Calculated properties

| crystal | space group | case | theory | remark | Seebeck coefficient S at T = 300 K and doping concentration 1e+18 cm⁻³ [uV/K] | Seebeck coefficient S at T = 300 K and doping concentration 1e+19 cm⁻³ [uV/K] | Seebeck coefficient S at T = 300 K and doping concentration 1e+20 cm⁻³ [uV/K] | Seebeck coefficient S at T = 300 K and doping concentration 1e+21 cm⁻³ [uV/K] |
|---|---|---|---|---|---|---|---|---|
| Lu₂WO₆ (lutetium tungsten oxide) | P2/c | electrons | HSE06 + spin-orbit coupling | The electrons are so heavy that they may hop rather than move in bands, which the calculation assumes | -701 | -503 | -306 | -125 |
| CdPtF₆ (cadmium platinum fluoride) | R3̄ | holes | r2SCAN + spin-orbit coupling | The holes are so heavy that they may hop rather than move in bands, which the calculation assumes | 827 | 628 | 430 | 232 |